Calculated properties

| compound | symmetry | functional | paramagnetic Curie temperature θ_p [K] |
|---|---|---|---|
| Cs3NaOs2O8 | No. 164 | r2SCAN meta-GGA | -26 |
| Cu3TaNbO8 | No. 1 | r2SCAN+U | -18 |